{"formula": "AlAu₂MgCa", "sg": "F222", "xc": "HSE06", "calculated band gap [eV]": 0.00}
{"formula": "Ba₂OSe", "sg": "Pnma", "xc": "HSE06", "calculated band gap [eV]": 2.98}
{"formula": "YCeH₂I₄", "sg": "P6̄m2", "xc": "HSE06", "calculated band gap [eV]": 3.52}
{"formula": "CaNi₂P₂O₈", "sg": "R3̄", "xc": "HSE06", "calculated band gap [eV]": 5.62}
{"formula": "Ag₂Pd₆La₃", "sg": "Im3̄m", "xc": "r²SCAN", "calculated band gap [eV]": 0.00}
{"formula": "tetragonal KN₃", "sg": "I4/mcm", "case": "-3% uniaxial strain along [100], other dimensions held", "xc": "evGW0@PBEsol", "calculated band gap [eV]": 7.43}
{"formula": "Mg₁₄Si₅O₂₄", "sg": "Pbam", "case": "-1% biaxial strain in the (001) plane", "xc": "HSE06", "calculated band gap [eV]": 6.92}
{"formula": "ZnCu₃La₄", "sg": "P4/mmm", "case": "at 8 GPa", "xc": "HSE06", "calculated band gap [eV]": 0.00}
{"formula": "PtNb₂", "sg": "I4/mcm", "lab value": "PtNb2 (P42/mnm): band gap 0 eV (a metal, no gap)", "xc": "N12-SX", "calculated band gap [eV]": 0.00}
{"formula": "SrN₆", "sg": "Fddd", "xc": "HSE06", "calculated band gap [eV]": 5.00}
{"formula": "Hg₄Ba₂Si₃GeO₁₄", "sg": "Pm", "xc": "DD-PBE0", "calculated band gap [eV]": 3.06}
{"formula": "Sb2Te3", "sg": "C2/m", "lab value": "Sb2Te3 (R-3m): band gap 0.3 eV (300 K)", "xc": "GW (G0W0@r2SCAN)", "calculated band gap [eV]": 0.53}
{"formula": "CrVMoTaC₂", "sg": "P4mm", "xc": "HSEsol", "calculated band gap [eV]": 0.00}
{"formula": "Al₂Ga₂N₃Sb", "sg": "Cm", "xc": "HSE06", "calculated band gap [eV]": 0.00}
{"formula": "SrSnH6", "sg": "Fm-3m", "xc": "DD-RSH-CAM", "calculated band gap [eV]": 4.20}
{"formula": "Co8O2(AsO6)(AsO4)2", "sg": "C2/m", "xc": "HSE06", "calculated band gap [eV]": 0.38}
{"formula": "V₂CuF₁₂", "sg": "P1̄", "case": "free-standing 2D crystal, 2 layers", "xc": "LDA", "calculated band gap [eV]": 0.37}
{"formula": "Au3InSn", "sg": "P21/m", "xc": "HSE06", "calculated band gap [eV]": 0.00}
{"formula": "CdBiO₃", "sg": "R3", "xc": "HSE06", "calculated band gap [eV]": 1.81}
{"formula": "Bi₆O₅F₈", "sg": "P1", "xc": "r²SCAN", "calculated band gap [eV]": 3.43}
{"formula": "Sr4Ca2Hf3O10S2", "sg": "P21/c", "xc": "HSE06", "calculated band gap [eV]": 4.06}
{"formula": "Pb₂SnS₃", "sg": "P3̄m1", "xc": "r²SCAN", "calculated band gap [eV]": 0.27}
{"formula": "UNiSb2", "sg": "P4/nmm", "xc": "PBEsol+SOC", "remark": "not the ground state", "calculated band gap [eV]": 0.00}
{"formula": "Ti₄PbO₉", "sg": "C2", "case": "on the lattice of PbGe4O9", "xc": "LDA", "calculated band gap [eV]": 2.83}